Computed values

r2SCAN gives AlTi4C3 [No. 194] a compression modulus of 183 GPa.
MACE-MPA-0 (machine-learned potential) gives BiLuO4 [No. 13] a compression modulus of 88 GPa.
r²SCAN+rVV10 gives InPSe2S2 [No. 5] a compression modulus of 25 GPa.
r2SCAN gives CoNiPt4 [P4/mmm] a compression modulus of 242 GPa.
r2SCAN gives ZnCuNi [No. 15] a compression modulus of 165 GPa.
r²SCAN+rVV10 gives Mg2LuS3 [No. 164] a compression modulus of 90 GPa.
r2SCAN predicts that CuBaP2O7 [No. 2] has a compression modulus of 65 GPa.
r2SCAN gives Ca6CoN5 [P63/mcm] a compression modulus of 83 GPa.
r²SCAN+rVV10 gives Li2B2O4(OH)4 [P21/c] a compression modulus of 43 GPa.
r2SCAN gives CdAg2SiTe2Se2 [No. 1] a compression modulus of 45 GPa.
r2SCAN gives Rb7Th2Se8 [P-1] a compression modulus of 20 GPa.
r2SCAN predicts that Sr2CaAl2Ge2 [Immm] has a compression modulus of 45 GPa.